## rhombohedral ZnMnSn$_{2}$O$_{6}$ [R3]
r2SCAN+U results
mean on-site force constant Φ$_{ii}$ of Zn: 115 N/m
mean on-site force constant Φ$_{ii}$ of Mn: 138 N/m
mean on-site force constant Φ$_{ii}$ of Sn: 424 N/m
mean on-site force constant Φ$_{ii}$ of O: 202 N/m

## monoclinic C$_{3}$BrN [P2$_{1}$/m], under 8 GPa pressure
HSE06+BSE results
ground-state direct-exciton binding energy: 0.991 eV
energy of the first bright exciton: 3.003 eV
refractive index n at 589 nm with electron-hole interaction: 2.400

## hexagonal TbYH$_{2}$I$_{4}$ [P$\bar{6}$m2]
r2SCAN+rVV10 results
volume per atom: 26.6 Å³ per atom

## tetragonal Y$_{4}$MgSe$_{5}$ [I4/m]
r²SCAN results
shear modulus μ: 36.7 GPa
modulus of elasticity: 95.3 GPa
Poisson's ratio ν: 0.30
calculated density: 5.51 g/cm3
hydrostatic bulk modulus: 78.8 GPa
Ranganathan–Ostoja-Starzewski anisotropy index: 1.8